With r2SCAN+rVV10, we obtain for In2AsP (space group I-42d, #122) (at a temperature of 600 K) a median mean free path of heat carriers of 360 nm, a median v_g of heat-carrying phonons of 2.3 km s⁻¹ and a τ_median of heat-conducting phonons of 160 ps.
Calculations on V2C (space group Pbcn) (at 300 K) with r²SCAN yield a median mean free path of heat carriers of 83 nm, a median v_g of heat-carrying phonons of 3.4 km s⁻¹ and a τ_median of heat-conducting phonons of 30 ps.
With r2SCAN+U, we obtain for AgCrF6 (space group P-1, #2) (at a temperature of 300 K) a median mean free path of heat carriers of 13 nm, a median v_g of heat-carrying phonons of 2.4 km s⁻¹ and a τ_median of heat-conducting phonons of 5.2 ps.
Calculations on Na3BN2 (space group P21/c) (at 300 K) with r²SCAN yield a median mean free path of heat carriers of 16 nm, a median v_g of heat-carrying phonons of 3.2 km s⁻¹ and a τ_median of heat-conducting phonons of 3.8 ps.
Calculations on wurtzite GaP (at a temperature of 600 K) with r²SCAN yield a median mean free path of heat carriers of 400 nm, a median v_g of heat-carrying phonons of 3.2 km s⁻¹ and a τ_median of heat-conducting phonons of 120 ps.
With r2SCAN+U, we obtain for MgV2O2F6 (space group P1, #1) (at a temperature of 600 K) a median mean free path of heat carriers of 5.8 nm, a median v_g of heat-carrying phonons of 2.6 km s⁻¹ and a τ_median of heat-conducting phonons of 2.0 ps.
With r2SCAN+rVV10, we obtain for Ba4HfS6 (space group R-3c, #167) (at a temperature of 600 K) a median mean free path of heat carriers of 17 nm, a median v_g of heat-carrying phonons of 2.2 km s⁻¹ and a τ_median of heat-conducting phonons of 6.1 ps.
Calculations on RbScO2 (space group P63/mmc, #194) (at a temperature of 300 K) with r²SCAN yield a median mean free path of heat carriers of 17 nm, a median v_g of heat-carrying phonons of 3.4 km s⁻¹ and a τ_median of heat-conducting phonons of 6.9 ps.
With r²SCAN, we obtain for Cr4SiSe8 (space group F-43m) (at 300 K) a median mean free path of heat carriers of 140 nm, a median v_g of heat-carrying phonons of 2.3 km s⁻¹ and a τ_median of heat-conducting phonons of 55 ps.
With r²SCAN, we obtain for orthorhombic Ba2SiO4 (at a temperature of 300 K) a median mean free path of heat carriers of 8.8 nm, a median v_g of heat-carrying phonons of 2.2 km s⁻¹ and a τ_median of heat-conducting phonons of 3.4 ps.